Calculations on Pd₂PtCu [P4/mmm] (same cell size and shape as Pd₂PtAu) with EAM (force field) yield a frequency of the lowest Γ-point optical mode (negative values denote imaginary frequencies) of 68.90 cm⁻¹.
Calculations on Mg5NbO6 [C2/m] with DFT-r2SCAN (remark: doubtful: a missing or small moment may come from starting with too little spin, or none) yield a frequency of the lowest Γ-point optical mode (negative values denote imaginary frequencies) of 130.3 cm⁻¹.
Calculations on ZrTi₂O [Cmmm] with DFT-r2SCAN yield a frequency of the lowest Γ-point optical mode (negative values denote imaginary frequencies) of 176.0 cm⁻¹.
With DFT-HSE06, we obtain for MgIr₂Sn₂ [P-3m1] (-0.75% equibiaxial strain in (11-20)) a frequency of the lowest Γ-point optical mode (negative values denote imaginary frequencies) of 81.70 cm⁻¹.
Calculations on ordered Sc₀.₃₇₅In₀.₃₇₅Ga₀.₂₅N [P2/m] with DFT-r2SCAN yield a frequency of the lowest Γ-point optical mode (negative values denote imaginary frequencies) of 71.83 cm⁻¹, an average ε_∞ of 8.457 and a directionally averaged long-wavelength refractive index of 2.908.
Calculations on chalcopyrite lithium indium telluride (+0.8% equibiaxial strain in (110)) with r²SCAN+D3(BJ) yield a frequency of the lowest Γ-point optical mode (negative values denote imaginary frequencies) of 44.61 cm⁻¹, an average ε_∞ of 6.442 and a directionally averaged long-wavelength refractive index of 2.538.
With DFT-PBEsol, we obtain for Gd₃Na₂InS₆ [C2/m] a frequency of the lowest Γ-point optical mode (negative values denote imaginary frequencies) of 66.98 cm⁻¹.
With DFT-PBEsol, we obtain for MgCd4Se2Te3 [R3m] (at 4 GPa) a frequency of the lowest Γ-point optical mode (negative values denote imaginary frequencies) of 14.50 cm⁻¹.
Calculations on HfVGa [Imma] with PET-MAD-S 1.6 (machine-learned potential) yield a frequency of the lowest Γ-point optical mode (negative values denote imaginary frequencies) of 67.53 cm⁻¹.
With DFT-PBEsol, we obtain for YAu₄Sn [P6/mmm] a frequency of the lowest Γ-point optical mode (negative values denote imaginary frequencies) of 25.71 cm⁻¹.
With vdW-DF2, we obtain for FrKBr₂ [R-3m] a frequency of the lowest Γ-point optical mode (negative values denote imaginary frequencies) of 53.03 cm⁻¹.
With DFT-PBEsol, we obtain for Ge₂Si₂C [R3m] (+1.2% equibiaxial strain in (0001)) a frequency of the lowest Γ-point optical mode (negative values denote imaginary frequencies) of 48.61 cm⁻¹.
Calculations on BaCu₂O₂ [I4₁/amd] (applied [001]–[100] shear of +2.25%) with DFT-PBEsol yield a frequency of the lowest Γ-point optical mode (negative values denote imaginary frequencies) of 46.02 cm⁻¹.
With PET-OMat-S (machine-learned potential), we obtain for LaNiGe [I4₁md] a frequency of the lowest Γ-point optical mode (negative values denote imaginary frequencies) of 60.45 cm⁻¹.
Calculations on CuPd2Sn [Fm-3m] with DFT-r2SCAN yield a frequency of the lowest Γ-point optical mode (negative values denote imaginary frequencies) of 123.2 cm⁻¹.
Calculations on Ag₂Na₃H₅ [C2/m] (same cell size and shape as K₂Na₃H₅) with DFT-PBEsol yield a frequency of the lowest Γ-point optical mode (negative values denote imaginary frequencies) of -606.4 cm⁻¹, an average ε_∞ of 5.379 and a directionally averaged long-wavelength refractive index of 2.319.